{"formula": "Sc₂ZnGeO₆", "sg": "R3", "xc": "r2SCAN meta-GGA", "effective hole mass parallel to the ab plane [m_e]": 2.4, "hole effective mass along [001] [m_e]": 2.1}
{"formula": "SnTi₂O₆", "sg": "P-31m", "xc": "r2SCAN meta-GGA", "average QTAIM charge of Ti [e]": 2.35, "average QTAIM charge of Sn [e]": 2.64, "average QTAIM charge of O [e]": -1.22}
{"formula": "PbNiC2O6", "sg": "R-3m", "case": "at 5 GPa", "xc": "HSE06 hybrid DFT", "remark": "doubtful: the k-points may have missed a band edge, or a crossing of bands", "theoretical bandgap energy [eV]": 4.49}
{"formula": "BaCdSbF", "sg": "P4/nmm", "case": "(100) surface, ending in BaCdSbF over BaCdSbF, from the bulk band edges", "xc": "HSE06 hybrid DFT", "VBM depth below vacuum [eV]": 3.55}
{"formula": "PdAu2Zn2", "sg": "R-3m", "case": "(0001) surface, 9.5 Å film", "xc": "r2SCAN meta-GGA", "surface energy [J/m^2]": 0.99}
{"formula": "RhZrP", "sg": "Pnma", "case": "p-type carriers", "xc": "HSE06+SOC", "Seebeck coefficient S at T = 300 K and doping concentration 1e+18 cm⁻³ [uV/K]": 18, "Seebeck coefficient S at T = 300 K and doping concentration 1e+19 cm⁻³ [uV/K]": 23, "Seebeck coefficient S at T = 300 K and doping concentration 1e+20 cm⁻³ [uV/K]": 54, "Seebeck coefficient S at T = 300 K and doping concentration 1e+21 cm⁻³ [uV/K]": 54}
{"formula": "TiV4Cr", "sg": "P4/mmm", "xc": "r2SCAN meta-GGA", "abs. cross section per particle volume (small sphere in water, 400–700 nm) [μm²/μm³]": 10, "abs. cross section per particle volume (small sphere in water, 700–1350 nm) [μm²/μm³]": 4.6}
{"formula": "Ga₆CuBa", "sg": "P4/mmm", "xc": "r2SCAN meta-GGA", "reflectance at 450 nm [%]": 61, "reflectance at 550 nm [%]": 57, "reflectance at 633 nm [%]": 56, "reflectance at 650 nm [%]": 57}
{"formula": "rock salt SnTe", "case": "-2.25% uniaxial strain along [001], other dimensions held", "xc": "DFT (PBEsol)", "lowest optical phonon frequency at Γ (imaginary shown as negative) [1/cm]": 32.66}
{"formula": "TiMgN₂", "sg": "R-3m", "xc": "r2SCAN meta-GGA", "magnetic moment per atom [μB/atom]": 0.00}
{"formula": "CuSrAs", "sg": "I4₁md", "xc": "r2SCAN meta-GGA", "electron DOS mass m_de [m_e]": 3.3, "electron effective density of states (Nc) at 300 K [per cm³]": 1.5e+20, "gap to the next-higher conduction band [eV]": 0.00, "hole mass [m_e]": 0.47, "density-of-states mass m_d* for holes [m_e]": 2.1, "valence-band effective DOS at 300 K [per cm³]": 7.8e+19}
{"formula": "MgK₂SiTe₄", "sg": "I-42m", "xc": "r²SCAN+rVV10", "number of 3p electrons per potassium atom in filled states": 6.0, "centroid of the occupied K 3p PDOS (E_VBM = 0) [eV]": -13.74, "number of 3p electrons per silicon atom in filled states": 2.5, "number of 5s electrons per tellurium atom in filled states": 1.8, "centroid of the occupied Te 5s PDOS (E_VBM = 0) [eV]": -10.17, "number of 5p electrons per tellurium atom in filled states": 4.8}
{"formula": "LaTeF", "sg": "P6₃/mmc", "case": "n-type carriers", "xc": "r²SCAN+SOC", "Seebeck coefficient S at T = 600 K and doping concentration 1e+18 cm⁻³ [uV/K]": -453, "Seebeck coefficient S at T = 600 K and doping concentration 1e+19 cm⁻³ [uV/K]": -261, "Seebeck coefficient S at T = 600 K and doping concentration 1e+20 cm⁻³ [uV/K]": -104}
{"formula": "Sn₃AuPd₅", "sg": "P6₃/mcm", "case": "at 2.5 GPa", "xc": "HSE06 hybrid DFT", "mean density of states in a window of roughly ±0.4 eV centred on E_F [states/eV per atom]": 0.248}
{"formula": "NbAg₃S₄", "sg": "P-43m", "case": "Ag vacancy", "xc": "r²SCAN+rVV10 with HSE06 band edges", "charge-state transition level (0/-) referenced to the VBM [eV]": 0.28, "charge-state transition level (0/-) under the CBM [eV]": 2.28}
{"formula": "Sc2Co3Rh", "sg": "P63/mmc", "xc": "r2SCAN meta-GGA", "relative change in magnetic moment per unit volumetric strain, (dM/M)/(dV/V)": 1.20, "bulk modulus [GPa]": 146}
{"formula": "SrBaAsF", "sg": "P-1", "xc": "r2SCAN meta-GGA", "ΔE_f [eV atom⁻¹]": -2.39}
{"formula": "Li2Pb2CuB4O10", "sg": "C2/c", "xc": "r²SCAN+U", "volume [Å3/atom]": 12.1}
{"formula": "ZnK₂Cs₂Sb₂", "sg": "R-3m", "xc": "r²SCAN+rVV10", "ΔE_f [eV atom⁻¹]": -0.55}
{"formula": "RhCaTeO₆", "sg": "P312", "xc": "r2SCAN meta-GGA", "hull distance [meV/atom]": 15, "atomization energy per atom [eV atom⁻¹]": 4.59, "ρ [g/cm³]": 5.22, "formation energy per atom including spin-orbit coupling [eV atom⁻¹]": -1.606}
{"formula": "ZnBa₂Se₃", "sg": "Pnma", "xc": "r2SCAN meta-GGA", "ΔE_f [eV atom⁻¹]": -1.88}
{"formula": "GeSi2", "sg": "C2/m", "xc": "PET-OMat-S (machine-learned potential)", "volume [Å3/atom]": 21.4}
{"formula": "AuNi₂La₂", "sg": "Cmmm", "case": "-2.4% biaxial strain in the (001) plane", "xc": "HSE06 hybrid DFT", "theoretical bandgap energy [eV]": 0.00}
{"formula": "CoBaSiO₆", "sg": "P312", "case": "on the lattice of BaIrSiO6", "xc": "LAK", "highest spin magnetic moment among all atomic sites [μ_B]": 1.941}
{"formula": "SnMg₃SrN₄", "sg": "Cm", "xc": "r2SCAN meta-GGA", "smallest interatomic separation [Å]": 2.022}
{"formula": "Sn₂Tl₂S₃", "sg": "C2/c", "xc": "r²SCAN+rVV10", "theoretical smallest direct gap [eV]": 1.10, "theoretical E_g^SOC [eV]": 0.75}
{"formula": "SnAlPd₂", "sg": "P4/mmm", "xc": "r2SCAN meta-GGA", "palladium 4d density of states at the Fermi energy per eV per palladium atom": 0.12, "aluminum 3p density of states at the Fermi energy per eV per aluminum atom": 0.18, "tin 5s density of states at the Fermi energy per eV per tin atom": 0.12, "tin 5p density of states at the Fermi energy per eV per tin atom": 0.30}
{"formula": "Ti₅GaS₈", "sg": "Cm", "xc": "r2SCAN meta-GGA", "minimum titanium–sulfur bond distance d_min [Å]": 2.38, "minimum gallium–sulfur bond distance d_min [Å]": 2.82}
{"formula": "In₂MgY₃", "sg": "P4/mmm", "xc": "r2SCAN meta-GGA", "average QTAIM charge of Y [e]": 1.30, "average QTAIM charge of Mg [e]": -0.62, "average QTAIM charge of In [e]": -1.64}
{"formula": "NiCoIr₂", "sg": "C2/m", "xc": "LDA+SOC", "mean density of states in a window of roughly ±0.2 eV centred on E_F [states/eV per atom]": 1.480, "highest spin magnetic moment among all atomic sites [μ_B]": 1.375, "magnitude of the largest atomic orbital magnetic moment [μ_B]": 0.079}
{"formula": "SnZnF₆", "sg": "R-3", "case": "native Zn interstitial", "xc": "DD-RSH-CAM", "remark": "further charges may be stable", "charge-state transition level (2+/0) referenced to the VBM [eV]": 8.18, "charge-state transition level (2+/0) under the CBM [eV]": 2.57}
{"formula": "AlIn₂Sr₈", "sg": "Immm", "xc": "r2SCAN meta-GGA", "theoretical bandgap energy [eV]": 0.00}